DFT results

## ZnCd5Te3SSe2 (Cm, no. 8)
Stillinger-Weber (force field) results
volume of the unit cell: 702.2 Å³
number of formula units Z: 2

## Ag6N2O6SeS (R3, no. 146)
r2SCAN+rVV10 results
volume of the unit cell (hexagonal axes, Z = 3): 677.8 Å³
volume per atom: 14.12 Å³

## tetragonal CsO2 (I4/mmm)
r2SCANh results
volume of the unit cell: 140.9 Å³
number of atoms in the cell: 6

## Sn3ZrO8 (P2, no. 3)
r2SCAN results
volume of the unit cell (12 atoms): 144.5 Å³
volume per atom: 12.04 Å³

## ordered W0.2Mo0.8 (R-3m, no. 166)
PBE results
volume of the unit cell (hexagonal axes, 15 atoms): 246.0 Å³

## SnGe3STe3 (Pm, no. 6)
AM05 results
volume of the unit cell: 216.6 Å³
number of formula units Z: 1

## CaLi4Sb2 (R-3m)
HSE06 results
volume of the unit cell (hexagonal axes): 455.9 Å³
number of atoms in the cell: 21

## Ag5ZnAs (P4/mmm)
r2SCAN results
volume of the unit cell: 127.8 Å³
number of formula units Z: 1

## MoHf4C3N2 (R-3m, no. 166)
r2SCAN results
volume of the unit cell (hexagonal axes): 350.7 Å³
number of formula units Z: 3

## AgTaHf (P4/nmm, no. 129)
HSE12 results
volume of the unit cell (Z = 2): 114.3 Å³
volume per atom: 19.06 Å³

## MoSiC2 (P63mc)
r2SCAN results
volume of the unit cell (8 atoms): 92.98 Å³

## calcium hexafluoroplumbate (R-3, no. 148)
r2SCAN results
volume of the unit cell (hexagonal axes): 406.8 Å³
number of atoms in the cell: 24